First-principles data

r2SCAN run on Sc4Pt5 in P63/mcm finished: bare conduction-electron plasma energy Ep = 3.34 eV, lowest of the three principal unscreened plasma energies = 3.24 eV, lowest plasmon energy = 12.02 eV, localized surface plasmon resonance quality factor −ε1/ε2 at 633 nm = 0.21, opaque-surface solar absorptance α_sol = 41 %, VLT (10 nm film) = 22 %
r2SCAN run on Li4MoO5 in P-1 finished: elastic constant C11 = 220 GPa, elastic constant C12 = 27.0 GPa, elastic constant C13 = 41.5 GPa, elastic constant C22 = 186 GPa, elastic constant C23 = 38.1 GPa, elastic constant C33 = 197 GPa
PBEsol run on In2AlP2As in P3m1 finished: calculated widest gap in the density of states around EF = 0.560 eV, calculated energy separation between the highest filled and lowest empty states = 0.560 eV
r2SCAN run on LiH in Fm-3m finished: E_above_hull = 0.0 meV per atom, cohesive energy of the solid = 2.42 eV atom⁻¹, ρ = 0.82 g/cm3 [measured: cohesive energy 467.56 kJ/mol, or 2.423 eV per atom (298.15 K, atomisation enthalpy at 298 K), density 0.78 g/cm³ (288 to 293 K)]